First-principles data

* R-3m CuAlO<sub>2</sub>(01-12)/F-43m GaAs(110) junction: r2SCAN+rVV10 work of separation W<sub>sep</sub> 0.446 J/m², shortest interatomic distance across the interface 2.10 Å, interface dipole barrier -0.319 eV
* P-3m1 Ni<sub>2</sub>In<sub>3</sub>(0001)/C2/m As<sub>2</sub>Te<sub>3</sub>(001) junction: r2SCAN+rVV10 (remark: this method failed a lab check: work of separation) work of separation W<sub>sep</sub> 1.24 J/m²
* RuAl(110) on W2C(111) (ζ-Fe2N structure): r2SCAN+rVV10 work of separation W<sub>sep</sub> 3.67 J/m², effective work of adhesion min(W<sub>sep</sub>, 2γ_metal) 3.67 J/m², Young's contact angle 69 °, interfacial separation 1.79 Å
* F-43m BAs(111)B/P4<sub>2</sub>/mnm TiO<sub>2</sub>(110) junction: r2SCAN+rVV10 work of separation W<sub>sep</sub> 1.14 J/m², shortest interatomic distance across the interface 1.46 Å, interface dipole barrier 0.25 eV